With r²SCAN, we obtain for Mg4Ni5Si3 (magnesium nickel silicide) [Amm2] a unit cell volume of 314.6 Å³ and a number of formula units Z of 2. With r²SCAN, we obtain for ZrNbBe2 [Amm2] a unit cell volume of 118.3 Å³ and a number of atoms in the cell of 8. With PBEsol, we obtain for NbMo intermetallic [Imma] a unit cell volume of 130.6 Å³ and a number of formula units Z of 4. With r²SCAN, we obtain for CdHgZnSe3 (cadmium mercury zinc selenide) [P3m1] a unit cell volume (12 atoms) of 324.3 Å³. With GFN1-xTB (tight binding), we obtain for Ti [R-3m] a unit cell volume (hexagonal axes) of 164.3 Å³ and a number of atoms in the cell of 9. With r²SCAN, we obtain for Ta3WC3 (tantalum tungsten carbide) [P4/mmm] a unit cell volume of 83.86 Å³, a number of atoms in the cell of 7 and a volume per atom of 11.98 Å³. With PET-MAD-S 1.6 (machine-learned potential), we obtain for Pd3AuZn4 [P4/mmm] a unit cell volume of 115.2 Å³, a number of formula units Z of 1 and a volume per atom of 14.39 Å³. Calculations on Sc6ZnHg2Al3 intermetallic [Cmmm] with HSE06 yield a unit cell volume (24 atoms) of 480.6 Å³. With r²SCAN, we obtain for Co6Ir6WMoTa2 [Imm2] (remark: doubtful: the cells may be in different spin or electronic states, so their differences needn't come from the stated change) a unit cell volume of 423.5 Å³ and a number of atoms in the cell of 32. With r²SCAN, we obtain for SmLaO2I2 [Pmma] a unit cell volume of 321.0 Å³ and a number of atoms in the cell of 12. With rev-vdW-DF2, we obtain for HgN6 [P21/c] a unit cell volume of 460.8 Å³ and a number of atoms in the cell of 28. With PET-OMat-S (machine-learned potential), we obtain for CaMg2N2 (calcium magnesium nitride) [P-3m1] a unit cell volume of 67.11 Å³ and a number of atoms in the cell of 5. With PBEsol, we obtain for Ga7NAs6 [R3m] a unit cell volume (hexagonal axes) of 882.6 Å³, a number of atoms in the cell of 42 and a volume per atom of 21.01 Å³. With r²SCAN+rVV10, we obtain for Mg5Pd3 intermetallic [I4/mcm] a unit cell volume (32 atoms) of 557.8 Å³. Calculations on K2TiRuC6 (potassium titanium ruthenium carbide) [Fm-3m] with WC yield a unit cell volume of 542.7 Å³ and a number of formula units Z of 4. With PBEsol, we obtain for Ca2Ir2O5 (calcium iridium oxide) [Pbam] a unit cell volume of 206.5 Å³ and a number of atoms in the cell of 18. With r²SCAN, we obtain for Ag4SeS [P4mm] a unit cell volume of 141.2 Å³ and a number of formula units Z of 1. Calculations on Nb3PS6 [P21/m] with r²SCAN yield a unit cell volume (Z = 2) of 372.5 Å³. Calculations on LuCoH3 (lutetium cobalt hydride) [Cmcm] with r²SCAN yield a unit cell volume of 169.0 Å³ and a number of atoms in the cell of 20. Calculations on YInSe2 [R-3m] with r²SCAN50 yield a unit cell volume (hexagonal axes) of 344.5 Å³ and a number of formula units Z of 3. With PBEsol, we obtain for TiNaRb2OF5 [I4mm] a unit cell volume of 303.6 Å³, a number of atoms in the cell of 20 and a volume per atom of 15.18 Å³. With PBEsol, we obtain for CaSiF6 [R-3] a unit cell volume (hexagonal axes) of 336.3 Å³ and a number of atoms in the cell of 24. With r²SCAN, we obtain for CdAt2 [I-42d] a unit cell volume (Z = 4) of 557.4 Å³. Calculations on BaRh2In2 intermetallic [I4/mmm] with r²SCAN yield a unit cell volume (Z = 2) of 240.6 Å³ and a volume per atom of 24.06 Å³.